Computed values

half-Heusler TaRhSn by GGA-PBEsol -> unit cell volume 229.7 Å³, number of atoms in the cell 12
PdHgCd₂ in #139 by r²SCAN -> unit cell volume (Z = 2) 151.0 Å³
rock-salt CsF in #225 by MACE-MPA-0 (a learned potential that was trained on PBE), at its own relaxed structure and not DFT's -> unit-cell volume 225.9 Å³, number of formula units Z 4
Ni3Cu in R-3m by GGA-PBEsol (remark: doubtful: it relaxed to a cell whose proportions differ from the given one's by over 8%) -> unit cell volume (hexagonal axes, Z = 3) 127.0 Å³
Cd2Si2As3N in C2 by PET-OMat-S (machine-learned potential) -> cell volume 335.4 Å³, number of formula units Z 2
SrZrO₃ in #99 by SevenNet-l3i5+D3(BJ) (machine-learned potential) -> unit cell volume 73.14 Å³, number of formula units Z 1
SnGeSe4 in C2/m by LDA -> unit cell volume 277.7 Å³, number of formula units Z 2
ScCoC₂ in #129 by SevenNet-0 (machine-learned potential) -> conventional cell volume 81.75 Å³, number of atoms in the cell 8
TiNbC₂ in #123 by PET-OMAD-S (machine-learned potential) -> conventional cell volume 41.96 Å³, number of atoms in the cell 4, volume per atom 10.49 Å³
LaRuNH₂ in #123 by r²SCAN -> unit-cell volume 55.55 Å³, number of formula units Z 1, volume per atom 11.11 Å³
InGa₃P₃Sb in #156 by PET-OMat-S (machine-learned potential) -> volume of the conventional unit cell 195.5 Å³, number of formula units Z 1
chalcopyrite LiInTe2 in I-42d by HSE06+D3 -> volume of the conventional unit cell (16 atoms) 492.8 Å³